SOF2 [P212121] was studied in optB86b-vdW, where its volume of the conventional unit cell (16 atoms) equals 262.6 Å³.

ScBiO<sub>3</sub> [P3m1] was studied in SevenNet-l3i5 (machine-learned potential), where its volume of the conventional unit cell (5 atoms) equals 68.29 Å³ and its volume per atom equals 13.66 Å³.

ordered ScGa<sub>2.5</sub>Al<sub>0.5</sub> [Pbam] was studied in DFT (r2SCAN), where its volume of the conventional unit cell equals 269.6 Å³ and its number of atoms in the cell equals 16.

Hg<sub>2</sub>AsI [R3m] was studied in PW91, where its volume of the conventional unit cell (hexagonal axes) equals 401.6 Å³ and its number of atoms in the cell equals 12.

Sr<sub>2</sub>OI<sub>2</sub> [Ibam] was studied in r²SCAN+rVV10, where its volume of the conventional unit cell (Z = 4) equals 625.0 Å³.

Within DFT (r2SCAN), SrMg2Cd6 [Immm] is found to have a volume of the conventional unit cell of 435.2 Å³ and a number of atoms in the cell of 18.

ZnSrGeS<sub>4</sub> [I-4] was studied in vdW-DF-cx, where its volume of the conventional unit cell (Z = 2) equals 327.3 Å³.

Within DFT (LDA), Ta<sub>3</sub>NaRb<sub>2</sub>O<sub>9</sub> [P-3m1] is found to have a volume of the conventional unit cell (15 atoms) of 188.5 Å³.

ordered Zr<sub>0.25</sub>Ti<sub>0.75</sub>Se<sub>2</sub> [P-4m2] was studied in MACE-MPA-0 (machine-learned potential), where its volume of the conventional unit cell (12 atoms) equals 296.4 Å³.

BiSnSrBaO<sub>6</sub> [F-43m] was studied in TPSS, where its volume of the conventional unit cell equals 617.7 Å³, its number of atoms in the cell equals 40 and its volume per atom equals 15.44 Å³.

Bi3O2S3 [C2/m] was studied in DFT (r2SCAN), where its volume of the conventional unit cell (32 atoms) equals 667.5 Å³.

ZrNpCN [P4/nmm] was studied in DFT (r2SCAN), where its volume of the conventional unit cell equals 113.0 Å³, its number of atoms in the cell equals 8 and its volume per atom equals 14.13 Å³.

Al<sub>5</sub>RuW<sub>2</sub> [P4/mmm] was studied in AM05, where its volume of the conventional unit cell equals 116.9 Å³, its number of atoms in the cell equals 8 and its volume per atom equals 14.62 Å³.

Within DFT (r2SCAN), AgLa<sub>3</sub>O<sub>5</sub> [P2<sub>1</sub>/m] is found to have a volume of the conventional unit cell of 311.2 Å³, a number of atoms in the cell of 18 and a volume per atom of 17.29 Å³.

Within DFT (r2SCAN), UB [Cmcm] is found to have a volume of the conventional unit cell (Z = 4) of 111.3 Å³ and a volume per atom of 13.91 Å³.

wakefieldite-(Nd) (VNdO<sub>4</sub>) was studied in optB86b-vdW, where its volume of the conventional unit cell (Z = 4) equals 349.0 Å³.